r2SCAN meta-GGA predicts that Sc₂PtGa₈ (No. 123) has an E above hull of 18 meV/atom, a cohesive energy of 3.85 eV atom⁻¹, a DOS(EF) of 0.32 per eV per atom, a Sommerfeld parameter γ from the bare DOS at EF of 8.2 mJ/(mol K²), a theoretical density of 7.42 g/cm³ and a formation energy E_f calculated with spin–orbit coupling (SOC) of -0.535 eV atom⁻¹.
r2SCAN meta-GGA predicts that HfTiMnRh (No. 216) has an E above hull of 90 meV/atom, a cohesive energy of 5.41 eV atom⁻¹, a DOS(EF) of 0.24 per eV per atom, a Sommerfeld parameter γ from the bare DOS at EF of 2.28 mJ/(mol K²), a theoretical density of 10.54 g/cm³ and a formation energy E_f calculated with spin–orbit coupling (SOC) of -0.483 eV atom⁻¹.
r2SCAN meta-GGA predicts that NbV₈Al₂ (No. 12) has an E above hull of 125 meV/atom, a cohesive energy of 4.73 eV atom⁻¹, a DOS(EF) of 0.86 per eV per atom, a Sommerfeld parameter γ from the bare DOS at EF of 22.3 mJ/(mol K²) and a theoretical density of 5.82 g/cm³.
r2SCAN meta-GGA predicts that TiPdPt4 (Cmmm) has an E above hull of 26 meV/atom, a cohesive energy of 5.88 eV atom⁻¹, a DOS(EF) of 0.69 per eV per atom, a Sommerfeld parameter γ from the bare DOS at EF of 9.78 mJ/(mol K²), a theoretical density of 17.17 g/cm³ and a formation energy E_f calculated with spin–orbit coupling (SOC) of -0.612 eV atom⁻¹.